- hexagonal Al₃ScO₆ in P6̄m2, #187: DFT (PBEsol) min. optical phonon freq. at Γ (imag. as negative) -153.6 cm^-1, mean high-frequency relative permittivity 3.750, polarization-averaged long-wavelength refractive index 1.937, birefringence Δn (n_e − n_o) -0.044
- orthorhombic Ni₂PdPtFe₄ in Cmmm, #65: r²SCAN+rVV10 min. optical phonon freq. at Γ (imag. as negative) 123.2 cm^-1
- monoclinic GaAlIn₂As₂Sb₂ in Pm, #6, biaxially strained by -1.5% in the (001) plane: r2SCAN meta-GGA min. optical phonon freq. at Γ (imag. as negative) 42.88 cm^-1
- PdAuIn2 in P-3m1, -3% biaxial strain in the (0001) plane: DFT (PBEsol) min. optical phonon freq. at Γ (imag. as negative) 99.66 cm^-1
- trigonal HfSSe in P3m1, #156, P = 4 GPa: r²SCAN+D3(BJ) min. optical phonon freq. at Γ (imag. as negative) 23.07 cm^-1
- trigonal Zn₂Sr₂O₂SeTe in P3m1, #156: r2SCAN meta-GGA min. optical phonon freq. at Γ (imag. as negative) 47.78 cm^-1, lattice thermal conductivity at room temperature, averaged over x, y and z 4.213 W/m·K, κ_L perpendicular to c at room temperature 5.267 W/m·K, κ_L along the c axis at room temperature 2.105 W/m·K, mean κ_lat of the monoisotopic crystal at room temperature 4.281 W/m·K
- B20 RuGe: WC min. optical phonon freq. at Γ (imag. as negative) 114.0 cm^-1
- tetragonal SnNi₅Mg in P4/mmm, #123: PET-OMat-S (machine-learned potential) min. optical phonon freq. at Γ (imag. as negative) 103.5 cm^-1